Simulation summary

According to DFT-r2SCAN, Mn5Nb2O12 (space group R-3) has a unit cell volume (hexagonal axes) of 619.0 Å³ and a number of formula units Z of 3.

At the DFT-PBEsol level, AlCo2 (space group Fd-3m) shows a unit cell volume of 280.6 Å³ and a number of formula units Z of 8.